r²SCAN predicts that GaVO4 (P3121) has a formation energy of -2.31 eV/atom.

r²SCAN gives PtRu₅ (Amm2) an interband ε2 (3 eV) of 33 and an interband ε2 (5 eV) of 8.4.

HSE06 gives Bi₂AlBaLi (I-4m2) a computed band gap of 0.30 eV.

HSE06 predicts that Ir₃Fe₂ (C2/m) (up-up-down spin configuration) has a computed band gap of 0.00 eV.

r²SCAN gives a random alloy of YₓCa₁₋ₓB₆ (x = 0.25) (Pm-3m) a volume of 10.0 Å³/atom.

HSE06 + SOC predicts that holes in BeCd₃S₄ (I-42m) has a highest power factor over relaxation time (with a coefficient of at least 100 microvolt per K, 300 K) of 16 ×10¹⁰ W/(m K² s).

r²SCAN predicts that LiRbO (Pnma) (300 K) has a median speed (heat carriers along the best direction) of 3.1 km/s and a median lifetime (heat carriers along the best direction) of 0.80 ps.

r²SCAN+U predicts that Co₃Cu₄YO₁₂ (Im-3) has a bulk over shear modulus of 2.33, a longitudinal sound speed of 7.29 km/s, a transverse sound speed of 3.81 km/s, a mean sound speed of 4.26 km/s, a Debye temperature of 598 K and a minimum lattice thermal conductivity of 1.8 W/(m K).